First-principles data

r2SCAN predicts that orthorhombic Mg₂Ag₇Sn₂Sb in Cmmm has a σ_abs/V for a small spherical nanoparticle in water at λ = 400–700 nm of 17 μm²/μm³ and a σ_abs/V for a small spherical nanoparticle in water at λ = 700–1350 nm of 4.5 μm²/μm³.
r2SCAN gives tetragonal YCoGa₅ in P4/mmm a σ_abs/V for a small spherical nanoparticle in water at λ = 400–700 nm of 9.3 μm²/μm³ and a σ_abs/V for a small spherical nanoparticle in water at λ = 700–1350 nm of 5.1 μm²/μm³.
r2SCAN gives trigonal TaNb₄V in P3̄m1 a σ_abs/V for a small spherical nanoparticle in water at λ = 400–700 nm of 14 μm²/μm³ and a σ_abs/V for a small spherical nanoparticle in water at λ = 700–1350 nm of 3.6 μm²/μm³.
r2SCAN gives tetragonal Ni₇SiAs₂P₂ in I4/mmm a σ_abs/V for a small spherical nanoparticle in water at λ = 400–700 nm of 15 μm²/μm³ and a σ_abs/V for a small spherical nanoparticle in water at λ = 700–1350 nm of 3.3 μm²/μm³.
r2SCAN predicts that Hf2ZrInB in P4/mmm has a σ_abs/V for a small spherical nanoparticle in water at λ = 400–700 nm of 7.0 μm²/μm³ and a σ_abs/V for a small spherical nanoparticle in water at λ = 700–1350 nm of 2.5 μm²/μm³.
r2SCAN predicts that orthorhombic Ca₃Co₈B₆ in Fmmm has a σ_abs/V for a small spherical nanoparticle in water at λ = 400–700 nm of 18 μm²/μm³ and a σ_abs/V for a small spherical nanoparticle in water at λ = 700–1350 nm of 5.8 μm²/μm³.
r2SCAN predicts that tetragonal LaPtCuGe₂ in I4̄m2 has a σ_abs/V for a small spherical nanoparticle in water at λ = 400–700 nm of 18 μm²/μm³ and a σ_abs/V for a small spherical nanoparticle in water at λ = 700–1350 nm of 8.1 μm²/μm³.
r2SCAN gives orthorhombic La₂NiIrZn₄ in Amm2 a σ_abs/V for a small spherical nanoparticle in water at λ = 400–700 nm of 15 μm²/μm³ and a σ_abs/V for a small spherical nanoparticle in water at λ = 700–1350 nm of 5.9 μm²/μm³.